{"formula": "In5Hf", "sg": "Cmmm", "xc": "hybrid DFT (HSE06)", "formation energy per atom [eV atom⁻¹]": -0.01}
{"formula": "Zr2GeSnO8", "sg": "I-4", "xc": "N12", "formation energy per atom [eV atom⁻¹]": -2.55}
{"formula": "SnSmCsS3", "sg": "P2_1/m", "xc": "r2SCAN+rVV10 shifted to the HSE06 gap", "zero-frequency electronic refractive index": 2.41, "electronic part of the relative permittivity (εel)": 5.83, "n(589 nm)": 2.62, "birefringence in the long-wavelength limit": 0.344, "double refraction for 589 nm light": 0.664, "direct optical absorption onset E_onset at 1 μm⁻¹ [eV]": 1.85}
{"formula": "Mg2OSe", "sg": "Pmmn", "case": "thulium-for-magnesium substitution, position 2a, x/a = 0.25, y/b = 0.25, z/c = 0.17", "xc": "r2SCAN with HSE06 band edges", "remark": "further charges may be stable; 4f levels left out", "charge-state transition level (0/1+) referenced to the VBM [eV]": 2.95, "charge-state transition level (0/1+) under the CBM [eV]": 0.62}
{"formula": "Sc2Sr3O6", "sg": "I4/mmm", "xc": "DFT (r2SCAN)", "static dielectric constant": 24.8}
{"formula": "V9Se8", "sg": "P1", "xc": "DFT (r2SCAN)", "average QTAIM atomic volume of V [Å^3]": 11.6, "average QTAIM atomic volume of Se [Å^3]": 27.0}
{"formula": "SnSi(PO4)2", "sg": "C2/m", "xc": "DFT (r2SCAN)", "formation energy per atom [eV atom⁻¹]": -2.32}
{"formula": "In3TiSc4", "sg": "I4/mmm", "xc": "DFT (r2SCAN)", "shear modulus [GPa]": 36.3, "Young's modulus (Y) [GPa]": 93.7, "Poisson ratio": 0.29, "ρ_calc [g/cm^3]": 5.38, "bulk modulus [GPa]": 74.9, "universal elastic anisotropy (AU)": 3.8}
{"formula": "HfS2", "sg": "P21/m", "case": "at 600 K", "xc": "DFT (r2SCAN)", "wavenumber below which vibrational modes carry 50% of the heat current [cm-1]": 58, "wavenumber below which vibrational modes carry 90% of the heat current [cm-1]": 119}
{"formula": "Co7Mn2Hf3", "sg": "R-3m", "xc": "r2SCAN + spin-orbit coupling", "μ₀M_spin [T]": 1.03}
{"formula": "AlGaPAs(11-20) slab", "sg": "P3m1", "case": "slab thickness = 7.8 Å", "xc": "hybrid DFT (HSE06)", "calculated energy band gap [eV]": 2.27}
{"formula": "Zn6Ca5Ba", "sg": "Cmmm", "xc": "DFT (r2SCAN)", "(ρλ)_max (worst transport axis) [×10⁻¹⁶ Ω m²]": 21.1}